Formula; Symmetry; Theory; Result
SrCaPt2Zn; Imm2; r2SCAN meta-GGA; "free-carrier plasma energy without interband screening 4.74 eV; lowest principal unscreened plasma frequency 3.83 eV; first (lowest) plasmon energy 9.36 eV; plasmonic quality factor −ε_1/ε_2 at 633 nm 0.07; solar absorptance α_s (opaque) 46 %; daylight transmittance of a 10 nm film 40 %"
tetragonal Ir5Zn2GeB2; P4/mbm; r2SCAN meta-GGA; "free-carrier plasma energy without interband screening 3.69 eV; lowest principal unscreened plasma frequency 3.01 eV; first (lowest) plasmon energy 23.56 eV; solar absorptance α_s (opaque) 49 %; daylight transmittance of a 10 nm film 24 %; spectral width of the hyperbolic regime 0.00 eV"
orthorhombic BaLaAl2Ge; Cmcm; r2SCAN meta-GGA; "free-carrier plasma energy without interband screening 2.47 eV; lowest principal unscreened plasma frequency 0.46 eV; first (lowest) plasmon energy 11.81 eV; solar absorptance α_s (opaque) 53 %; daylight transmittance of a 10 nm film 27 %; spectral width of the hyperbolic regime 0.01 eV"
tetragonal MnNiPdAl; I-4m2; r2SCAN meta-GGA; "free-carrier plasma energy without interband screening 6.76 eV; lowest principal unscreened plasma frequency 6.06 eV; first (lowest) plasmon energy 15.99 eV; plasmonic quality factor −ε_1/ε_2 at 633 nm 0.17; solar absorptance α_s (opaque) 38 %; daylight transmittance of a 10 nm film 35 %"